Computed values

Crystal, Space group, System, Functional, Result
γ-molybdenum monocarbide, -, spin-orbit: if heavy, r²SCAN, "ρ(300 K) for 8 nm × 8 nm wire (r2SCAN, SOC-corrected where applicable) 22.5 micro-ohm cm"
Ba₃LaO₄, #166, spin-orbit: if heavy, r²SCAN, "ρ(300 K) for 8 nm × 8 nm wire (r2SCAN, SOC-corrected where applicable) 74.7 micro-ohm cm"
Ru₂Si, #139, spin-orbit: if heavy, r²SCAN, "ρ(300 K) for 8 nm × 8 nm wire (r2SCAN, SOC-corrected where applicable) 28.2 micro-ohm cm"
ZrNbAl6, P4/mmm, spin-orbit: if heavy, r²SCAN, "ρ(300 K) for 8 nm × 8 nm wire (r2SCAN, SOC-corrected where applicable) 50.8 micro-ohm cm"
Ti4BN2, Cmcm, -, r²SCAN, "ρ(300 K) for 8 nm × 8 nm wire (r2SCAN, SOC-corrected where applicable) 42.9 micro-ohm cm; r2SCAN Drude scattering time τ of electrons at 300 K, including any SOC correction 15.0 fs; electrical resistivity due to phonon scattering at 77 K in the Ziman approximation, using r2SCAN with any correction for spin-orbit interaction 2.58 micro-ohm cm; unscreened plasma frequency (r2SCAN, spin-orbit corrected where applicable) 2.88 eV; temperature coefficient of the phonon-limited resistivity at 300 K 0.459 % per K; r2SCAN electrical resistivity anisotropy ratio (max/min, including any SOC correction) 1.80"